Computed values

We ran r²SCAN on Cr2CdSe3S [Imm2] and found that its volume of the conventional unit cell (28 atoms) is 608.7 Å³ and its volume per atom is 21.74 Å³.
When CaNiO2 [P4/mmm] is calculated with GGA-PBEsol, the unit-cell volume (Z = 1) is 44.56 Å³ and the volume per atom is 11.14 Å³.
We ran GGA-PBEsol on NiInSn [I4/mmm] and found that its conventional cell volume is 228.8 Å³ and its number of formula units Z is 4.
We ran r²SCAN on Y3Sc intermetallic [Imm2] and found that its cell volume V (Z = 2) is 251.8 Å³.
We ran r²SCAN on BaSi4O9 [C2/m] and found that its unit-cell volume is 814.8 Å³ and its number of formula units Z is 4.
When Mg2PdAu3Zn10 [Cm] is calculated with r²SCAN, the unit cell volume (32 atoms) is 505.6 Å³.
When NaBaZrBiO6 [F-43m] is calculated with PET-OMat-S (machine-learned potential), the unit cell volume (Z = 4) is 598.7 Å³.
We ran r²SCAN on Li2CaMg2Cd5 intermetallic [P4/mmm] and found that its volume of the conventional unit cell (Z = 1) is 210.6 Å³.
When EuAu5 intermetallic [P6/mmm] is calculated with MACE-MPA-0 (machine-learned potential), the cell volume V is 130.6 Å³ and the number of formula units Z is 1.
When chalcopyrite silver gallium telluride is calculated with PET-OMat-S (machine-learned potential), the cell volume V (Z = 4) is 507.4 Å³.
We ran r²SCAN on Ta2Rh2GaAl intermetallic [P-6m2] and found that its cell volume V (6 atoms) is 90.74 Å³.
When Ca4MgTe4S [Immm] is calculated with GGA-PBEsol, the cell volume V (Z = 2) is 570.6 Å³.